| Compound | Symmetry | Method | Result |
|---|---|---|---|
| orthorhombic CaSc2O4 | Cmcm | r²SCAN+D3(BJ) | cell volume V 327.8 Å³; number of atoms in the cell 28 |
| tetragonal RuRh2Pt | I-4m2 | HSEsol | cell volume V 107.9 Å³; number of formula units Z 2 |
| YGe2 | I4/mmm | PET-OMAD-S (machine-learned potential) | cell volume V 121.3 Å³; number of formula units Z 2; volume per atom 20.22 Å³ |
| tetragonal Ca2Pd3InGe4 | P-4m2 | r2SCAN meta-GGA | cell volume V 196.8 Å³; number of atoms in the cell 10; volume per atom 19.68 Å³ |
| hcp Mg | P63/mmc | DFT (PBEsol) | cell volume V 45.05 Å³; number of atoms in the cell 2; volume per atom 22.52 Å³ |
| PbAg2GeO4 | I222 | r2SCAN meta-GGA | cell volume V (Z = 2) 237.4 Å³ |
| orthorhombic HfZr3Mo2Si4 | Amm2 | r2SCAN meta-GGA | cell volume V 339.7 Å³; number of formula units Z 2 |
| monoclinic FeVSiO5 | C2/c | r²SCAN+U | cell volume V 359.4 Å³; number of atoms in the cell 32; volume per atom 11.23 Å³ |
| tetragonal CaPt2ZnGe | P4/nmm | AM05 | cell volume V (Z = 2) 181.1 Å³; volume per atom 18.11 Å³ |
| orthorhombic BaSrCd4In2Ga2 | Amm2 | r²SCAN+rVV10+SOC | cell volume V 512.9 Å³; number of formula units Z 2 |
| Ni2In | P-3m1 | DFT (PBEsol) | cell volume V 79.90 Å³; number of formula units Z 2 |
| tetragonal Cr4Mn3 | I4/mmm | r2SCAN meta-GGA | cell volume V (14 atoms) 196.4 Å³ |
| orthorhombic MnCoSi | Pnma | r2SCAN meta-GGA | cell volume V 144.1 Å³; number of formula units Z 4; volume per atom 12.01 Å³ |
| tetragonal Ba2TiTaO6 | P4/mmm | PBEsol+U | cell volume V (Z = 1) 132.0 Å³ |
| CuTe | Fm-3m | rev-vdW-DF2 | cell volume V 163.3 Å³; number of atoms in the cell 8; volume per atom 20.42 Å³ |
| monoclinic Ru2GeSi | P21 | PET-OMat-S (machine-learned potential) | cell volume V 111.6 Å³; number of formula units Z 2 |
| tetragonal Zr4MoGa | P4/mcc | HSE06 hybrid DFT | cell volume V (12 atoms) 246.7 Å³ |
| orthorhombic Ta2HfW5 | Pmm2 | r2SCAN meta-GGA | cell volume V (Z = 1) 137.4 Å³ |
| orthorhombic Rb2Sr(O2)2 | Ibam | r2SCAN meta-GGA | cell volume V (28 atoms) 516.0 Å³; volume per atom 18.43 Å³ |
| tetragonal MoPt8 | I4/mmm | MEAM (force field) | cell volume V 268.8 Å³; number of formula units Z 2 |
| Rb2Ge2Cl3I3 | Pmmm | DFT (PBE) | cell volume V 362.3 Å³; number of formula units Z 1; volume per atom 36.23 Å³ |
| hexagonal Ag2UF6 | P-62m | HISS | cell volume V (Z = 1) 127.1 Å³ |
| CoPtGeSi | Pm | DFT (PBE) | cell volume V 114.8 Å³; number of atoms in the cell 8; volume per atom 14.35 Å³ |
| rhombohedral Ga4AlP2As3 | R3m | GFN1-xTB (tight binding) | cell volume V (hexagonal axes, 30 atoms) 687.7 Å³ |